DFT results

| Compound | Symmetry | Case | Functional | Remark | Result |
|---|---|---|---|---|---|
| tetragonal Ni6InBi | #123 | - | r²SCAN | - | resistivity × MFP, worst axis 28.0 ×10⁻¹⁶ Ω m²; degree of transport spin polarisation 7 % |
| tetragonal Mg2HfFeRh4 | #123 | - | r²SCAN | - | optical reflectivity R at 450 nm 55 %; optical reflectivity R at 550 nm 52 %; optical reflectivity R at 633 nm 54 %; optical reflectivity R at 650 nm 55 % |
| Ta4W | R-3m | -4.5% uniaxial strain along [11-20], other dimensions held | HSE | - | frequency of the lowest Γ-point optical mode (negative values denote imaginary frequencies) 136.0 cm⁻¹ |
| AgSb2TeSe3 | R-3m | - | r2SCAN+rVV10 | metallic, and in good metals electrons carry most of the heat | bulk/shear modulus ratio 5.88; speed of longitudinal sound waves 3.37 km/s; transverse speed of sound 1.26 km/s; average elastic wave velocity vm 1.43 km/s; Debye temperature θD 139 K; minimum phonon thermal conductivity 0.35 W/m·K |